DFT results

1. thallium indium protactinium bromide (TlInPaBr₆) [P3̄1c]: HSE computed electronic band gap 3.31 eV
2. LiPb2MnO6 [R3]: r²SCAN average atomic basin volume of lithium from Bader analysis 3.2 Å³, average atomic basin volume of lead from Bader analysis 15.9 Å³, average atomic basin volume of manganese from Bader analysis 6.6 Å³, average atomic basin volume of oxygen from Bader analysis 12.9 Å³
3. SnSSe [Pmc2₁]: rev-vdW-DF2 median energy of optical excitations 3.926 eV
4. Cs3La2ScSe6 [C2/m]: HSE computed smallest valence-to-conduction band separation at the same k-point 2.96 eV, computed band gap including spin-orbit coupling 2.52 eV, computed direct band gap with SOC 2.92 eV
5. BaPtS6 [P-1]: r2SCAN+rVV10 average electron effective mass 0.99 m_0
6. β-indium monoselenide, N-on-Se substitution: r2SCAN+rVV10 with HSE06 band edges zero-phonon transition energy for electron capture by the q = 0 defect 0.80 eV, lattice reorganization energy λ (e⁻ capture, initial q = 0) 0.23 eV, average phonon energy ⟨ħω⟩ for electron trapping at a defect of charge 0 20 meV, HR factor S, lower limit (e⁻ capture, charge state 0) 11.6, classical electron capture barrier ΔE_b (initial charge 0) 0.35 eV, luminescence band maximum for radiative capture of an electron by the defect with charge 0 0.57 eV
7. Tb(NO₃)₃ [P2₁/c]: r2SCAN+rVV10 shifted to the HSE06 gap n (E ∥ b, λ = 589 nm) 1.67, refractive index at 589 nm for light polarized at 35° to a 1.69, principal index of refraction at λ = 589 nm with vibration direction 38° from c 1.80
8. potassium metatitanate (K₂TiO₃) [Cmcm], n-type conduction: HSE06 + SOC (PF/τ)_max (300 K, abs(S) ≥ 100 μV/K) 7.5 ×10¹⁰ W/(m K² s)
9. Ir₃PtAl₄ intermetallic [R3̄m]: rev-vdW-DF2 computed electronic band gap 0.00 eV
10. Li2WO3(TeO3) [P21/c]: vdW-DF2 ΔH_f -2.15 eV atom⁻¹
11. La6C3F2 [C2/m]: r²SCAN ΔH_f -1.27 eV atom⁻¹
12. melt-quenched amorphous InGaZnO (atomic ratio In:Ga:Zn:O = 14.3:14.3:14.3:57.1), In-site Se, site-averaged: r²SCAN (remark: the same calculation in HSE06 failed its lab check; a learned potential made the glass) double donor level (2+/1+) above E_v -0.28 eV, donor level (1+/0) above E_v 2.30 eV
13. V₃Sn(110) [Pm3̄n] grown on BN(110) [F4̄3m]: r2SCAN+rVV10 (remark: this method failed a lab check: work of separation) ideal work of separation (W_sep) 3.26 J m-2
14. titanium molybdenum nitride (Ti₂MoN₃) [Immm]: PET-OMat-S (machine-learned potential) cell volume per atom 9.8 A^3/atom
15. BaGaPaO5 [C2/c]: r²SCAN (remark: has imaginary modes) most negative phonon frequency -13 cm-1, phonon cut-off frequency ν_max 787 cm-1
16. iron rhodium silicide (Fe₂RhSi) [P4mm]: r²SCAN average partial charge on iron by Bader partitioning 0.16 e, average partial charge on rhodium by Bader partitioning -0.82 e, average partial charge on silicon by Bader partitioning 0.50 e